Calculated properties

Crystal  Space group  Method  Result
Cd₅Se₄Te  Imm2, #44  PBEsol  unit-cell volume 586.8 Å³; number of formula units Z 2
ZnLa4HgSe8  I-4  PBE  unit-cell volume 907.0 Å³; number of atoms in the cell 28
KNa2BN2  I4/mmm  RPBE  unit-cell volume (12 atoms) 199.3 Å³; volume per atom 16.61 Å³
Ru2Si  Fm-3m  r2SCAN  unit-cell volume (Z = 4) 174.9 Å³
NaHfON  R-3m  r2SCAN+rVV10  unit-cell volume (hexagonal axes, 24 atoms) 297.6 Å³
SnGeO4  Cmmm  PBE  unit-cell volume 133.6 Å³; number of atoms in the cell 12; volume per atom 11.13 Å³
Cu₄Au₄Ge  I4/mmm, #139  r2SCAN  unit-cell volume (18 atoms) 269.6 Å³
KLiPtF6  P312  PBEsol  unit-cell volume 139.2 Å³; number of atoms in the cell 9